* BaYGa in P4/nmm: r²SCAN volume-normalised absorption cross-section of a small spherical particle in water over 400–700 nm 17 μm²/μm³, volume-normalised absorption cross-section of a small spherical particle in water over 700–1350 nm 5.2 μm²/μm³
* rocksalt ScAs, p-type conduction: HSE06+SOC maximum PF/τ at 300 K 0.0021 ×10¹⁰ W/(m K² s), maximum PF/τ at 600 K 0.067 ×10¹⁰ W/(m K² s), maximum PF/τ at 900 K 0.34 ×10¹⁰ W/(m K² s)
* skutterudite LaRu₄P₁₂: r²SCAN √⟨u²⟩ per Cartesian component for La at 298 K 0.084 Å, √⟨u²⟩ per Cartesian component for Ru at 298 K 0.050 Å, √⟨u²⟩ per Cartesian component for P at 298 K 0.061 Å
* Ag2HgSnF8 in P2/m, 119Sn Mössbauer spectrum: r²SCAN isomer shift (IS) at the Sn site relative to CaSnO₃ or SnO₂ -0.22 mm/s, quadrupole splitting ΔEQ of Sn -0.34 mm/s, electric field gradient Vzz at Sn 4.13 ×10²¹ V/m², EFG asymmetry (Sn) 0.13